First-principles data

r²SCAN+rVV10 run on CsAg2AuTe2 in P-1 finished: net moment = 0.00 μB/formula unit
GGA-PBE run on CeEuPt2 in Fm-3m finished: magnetic moment = 7.69 μB per formula unit